trigonal In<sub>6</sub>GaSn<sub>2</sub> in P-3m1; DFT-r2SCAN; volume of the unit cell: 237.6 Å³; number of formula units Z: 1
orthorhombic SiGe in Pmma; DFT (LDA); volume of the unit cell (4 atoms): 82.42 Å³
BaSrMgPd in R3m; DFT-PBEsol; volume of the unit cell (hexagonal axes, Z = 3): 440.2 Å³; volume per atom: 36.69 Å³
In2Ga2Al3As7 in R3m; DFT-PBEsol; volume of the unit cell (hexagonal axes, Z = 3): 1019 Å³; volume per atom: 24.25 Å³
hexagonal AgCuS in P6<sub>3</sub>/mmc; DFT-PBEsol; volume of the unit cell: 94.16 Å³; number of atoms in the cell: 6
orthorhombic Ti<sub>5</sub>Cr in Cmmm; DFT-r2SCAN; volume of the unit cell (12 atoms): 194.1 Å³
alpha-AgGaO<sub>2</sub> in R-3m; BLYP; volume of the unit cell (hexagonal axes): 157.4 Å³; number of atoms in the cell: 12; volume per atom: 13.12 Å³
trigonal MgHfTiRu<sub>3</sub> in P3m1; DFT-r2SCAN; volume of the unit cell: 91.68 Å³; number of atoms in the cell: 6
monoclinic Zr<sub>4</sub>Ni<sub>4</sub>Si<sub>3</sub>Ge in Pm; DFT-r2SCAN; volume of the unit cell: 180.3 Å³; number of formula units Z: 1; volume per atom: 15.02 Å³
SnMgSeTe in P3m1; PET-MAD-S 1.6 (machine-learned potential); volume of the unit cell (Z = 1): 135.2 Å³; volume per atom: 33.80 Å³
ScPbO2Cl in I4mm; DFT-PBEsol; volume of the unit cell (10 atoms): 173.2 Å³
monoclinic AuCu in C2/m; DFT-HSE06; volume of the unit cell: 59.20 Å³; number of formula units Z: 2
rhombohedral AgFe(CO<sub>3</sub>)(SeO<sub>3</sub>) in R3; r²SCAN+U; volume of the unit cell (hexagonal axes, Z = 3): 357.3 Å³
tetragonal TaPbP in P4/nmm; HSE03; volume of the unit cell (6 atoms): 120.1 Å³
tetragonal CaIn<sub>2</sub>Sb in P4/mmm; r²SCAN+rVV10+SOC; volume of the unit cell (Z = 1): 105.7 Å³
weissbergite (TlSbS<sub>2</sub>) in P-1; DFT-PBE; volume of the unit cell (Z = 4): 472.3 Å³; volume per atom: 29.52 Å³